DFT results

Task: estimate the DFT (r2SCAN) result for AlCo4Fe2Ge (P4/mmm).
Answer: heat of formation -0.32 eV per atom

Task: estimate the DFT (r2SCAN) result for ZnAlAsS (Pmm2).
Answer: density 3.90 g cm⁻³, energy above the lowest-energy combination of other phases 45 meV/atom and cohesion energy 3.48 eV per atom

Task: estimate the DFT (r2SCAN) result for Zr10MnBi5 (I422).
Answer: largest sphere-integrated spin magnetisation 3.77 μB

Q: What does r2SCAN+rVV10 give for PdBaCl4 (Pbcn) (remark: has imaginary modes)?
A: The largest imaginary phonon frequency is -12 1/cm, the ω_max is 339 1/cm and the highest zone-center longitudinal optical phonon frequency is 339 1/cm.

Task: estimate the vdW-DF-cx result for a neutral O monovacancy in Pd6AgYO8 (Pm-3) (32-atom supercell, referenced to the pure elements) (remark: doubtful: it includes the strain energy of another functional's geometry).
Answer: formation energy 2.97 eV

Q: What does DFT (r2SCAN) give for Ag2PrGe2 (I4/mmm)?
A: The mean Bader charge on praseodymium atoms is 1.57 e, the mean Bader charge on silver atoms is -0.25 e and the mean Bader charge on germanium atoms is -0.53 e.

Q: What does HSE06+D3(BJ) give for C7H8N4Te (P2_1)?
A: The heat of formation is 0.02 eV per atom.

Task: estimate the RPBE result for a (10-10) slab of hexagonal SnPt.
Answer: DFT-RPBE CO adsorption energy -0.30 eV

Task: estimate the DFT (r2SCAN) result for Zn2Pd3Si (Cmmm).
Answer: ρλ figure of merit along the worst transport axis 10.5 ×10⁻¹⁶ Ω m²

Q: What does r2SCAN + SOC give for Ir2CrMo (Pmm2)?
A: The orbital moment μL of Cr for spins parallel to the c axis is 0.055 μB and the Cr orbital magnetic moment (spin quantization axis along b) is 0.034 μB.

Q: What does r2SCAN+rVV10 give for PuY3Rb3S8 (R-3m)?
A: The main component Vzz of the EFG tensor at Rb is -6.18 ×10²¹ V/m², the electric field gradient asymmetry η at the rubidium nucleus is 0.43, the magnitude of CQ(Rb) is 20.0 MHz, the highest nuclear quadrupole resonance frequency of rubidium is 10.3 MHz, the main component Vzz of the EFG tensor at Y is 2.57 ×10²¹ V/m² and the electric field gradient asymmetry η at the yttrium nucleus is 0.05.

Q: What does DFT (PBEsol) give for ScTaO4 (scandium tantalate) (I4_1/a)?
A: The effective mass of electrons is 1.62 m_e.

Q: What does DFT (r2SCAN) give for hexagonal MnNiGa (P63/mmc)?
A: The Bader volume averaged over Mn sites is 11.5 Å^3, the Bader volume averaged over Ni sites is 13.6 Å^3 and the Bader volume averaged over Ga sites is 13.8 Å^3.

Task: estimate the DFT (r2SCAN) result for In2Ni3Ge (P6/mmm) (-0.8% (11-20) biaxial strain).
Answer: volume per atom 15.9 A^3/atom

Q: What does DFT (r2SCAN) give for Ga2ZnPt2Y (P-3m1)?
A: The main component Vzz of the EFG tensor at Ga is 8.75 ×10²¹ V/m², the electric field gradient asymmetry η at the gallium nucleus is 0.00, the magnitude of CQ(Ga) is 36.2 MHz and the highest nuclear quadrupole resonance frequency of gallium is 18.1 MHz.

Task: estimate the hybrid DFT (HSE06) result for InZn2Sb2 (I4/mmm) (+1.2% (110) biaxial strain).
Answer: DOS near EF (about ±0.2 eV) 0.279 states/eV per atom, energy relative to the unstrained structure 1.270 meV/atom and avg. in-plane stress (+ = tension) 0.617 GPa